Simulation summary

When BCo3 [Pnma] is calculated with r²SCAN, the B local moment is -0.10 Bohr magnetons.

When FHKO3P [P21] is calculated with r2SCAN shifted to the HSE06 gap, the long-wavelength refractive index is 1.47, the high-frequency relative permittivity is 2.15, the real refractive index (589 nm) is 1.48, the static electronic birefringence is 0.033, the birefringence (λ = 589 nm) is 0.034 and the Abbe number is 90.

We ran HSE06 on Hf substituting for Ti (site 2 of 2) in Ti3VC3 [Cmcm] (1 in 12) and found that its density of states within about 0.4 eV of the Fermi energy is 0.298 states/eV per atom.

We ran r2SCAN+rVV10 on AuGaTe2 [Ibam] and found that its layer thickness z_max − z_min from atomic coordinates is 3.03 angstrom, its basal spacing of the crystal is 4.80 angstrom and its shortest interlayer contact is 3.63 angstrom.

When AlNbNi6 [P4/mmm] is calculated with r²SCAN, the EFG tensor eigenvalue V_zz for Nb is 1.90 ×10²¹ V/m², the η_Q(Nb) is 0.00, the Nb NQCC (absolute value) is 14.7 MHz, the highest NQR transition frequency for Nb is 2.45 MHz, the EFG tensor eigenvalue V_zz for Al is -0.05 ×10²¹ V/m² and the η_Q(Al) is 0.00.

We ran r2SCAN with HSE06 band edges on a TiGa3/6H-SiC (0001) Schottky contact (remark: this method failed its lab check) and found that its E_c − E_F at the interface is 1.00 eV and its E_F − E_v at the interface is 1.91 eV.

We ran HSE03 on BaBi2EuSr [P2/m] (1:1 superlattice) and found that its maximum local spin moment is 6.741 Bohr magnetons.

We ran r²SCAN on MoPt2Si3 on CdZnTe2(110) and found that its interface energy E_int is 0.77 J/m2.

We ran r²SCAN on Ca2WN3 [P-1] and found that its maximum phonon frequency is 946 cm-1, its frequency of the highest longitudinal optical (LO) mode at the Γ point is 945 cm-1, its arithmetic mean of the phonon frequencies is 333 cm-1, its first-moment Debye temperature is 638 K, its maximum phonon gap is 120 cm-1 and its zero-point vibrational energy is 61.9 meV/atom.

When In4N12P6S [Cm] is calculated with r²SCAN (remark: signs depend on the cell's orientation), the lattice contribution to the linear electro-optic coefficient r11 is -6.17 pm/V, the lattice contribution to the linear electro-optic coefficient r21 is -4.61 pm/V, the lattice contribution to the linear electro-optic coefficient r31 is -2.86 pm/V, the lattice contribution to the linear electro-optic coefficient r51 is -1.86 pm/V, the lattice contribution to the linear electro-optic coefficient r13 is -1.15 pm/V and the lattice contribution to the linear electro-optic coefficient r62 is -1.57 pm/V.

We ran r²SCAN on the 193Ir Mössbauer resonance in IrNa2O4Sr [I-4m2] and found that its δ(Ir) relative to metallic Ir is 1.96 mm/s.

We ran r²SCAN on MnPt2Zn [I4/mmm] and found that its ε′(633 nm) is 2.1 and its ε″(633 nm) is 28.

We ran WC on BaCuTe3Y [Cmcm] and found that its formation energy is -1.25 eV atom⁻¹.

We ran r2SCAN+rVV10 on Al2MgS2Se2 [R-3m] (evaluated at temperature T = 600 K) and found that its frequency ω at which the normalized cumulative κ_L of 100 nm grains reaches 50% is 86 cm-1 and its frequency ω at which the normalized cumulative κ_L of 100 nm grains reaches 90% is 140 cm-1.

When the NaInSe2 (01-12)/rhombohedral InSe (0001) interface is calculated with r2SCAN+rVV10 with HSE06 band edges, the ΔE_v (NaInSe2 relative to InSe) is -0.771 eV and the ΔE_c (NaInSe2 relative to InSe) is -0.113 eV.

When BaCaLaO6Sb [P-1] is calculated with r²SCAN, the static dielectric constant is 23.6.

We ran r²SCAN on Ba2InNbO6 [Fm-3m] and found that its shear modulus is 87 GPa and its Young's modulus is 221 GPa.

We ran r2SCAN+rVV10 on C16H14N2O4S [P-1] and found that its average QTAIM charge of C is 0.20 e, its average QTAIM charge of H is 0.12 e, its average QTAIM charge of O is -1.30 e, its average QTAIM charge of N is -1.39 e and its average QTAIM charge of S is 3.16 e.

When PtRh4Ru4 [I4/mmm] is calculated with r²SCAN, the ⟨V_Bader⟩(Ru) is 13.2 Å3, the ⟨V_Bader⟩(Rh) is 13.8 Å3 and the ⟨V_Bader⟩(Pt) is 16.2 Å3.

We ran r2SCAN+rVV10 on Se6TaTl5 [C2/m] and found that its NN Ta–Se separation is 2.57 angstrom and its NN Tl–Se separation is 2.95 angstrom.

When Mg2MnO6Sn [R3] is calculated with r2SCAN+U and HSE06, the static dielectric constant is 13.0.

We ran r²SCAN on AgO5VZr [C2/c] and found that its energy separation ΔE to the next valence band is 0.02 eV.

When BaBiSnZn2 [P4/nmm] is calculated with r2SCAN+rVV10, the formation energy is -0.48 eV atom⁻¹.

When CoFeMn2 [P4mm] is calculated with r²SCAN, the maximum local magnetic moment is 3.46 Bohr magnetons, the magnetization is 0.64 T and the absolute spin polarisation at the Fermi level is 33 %.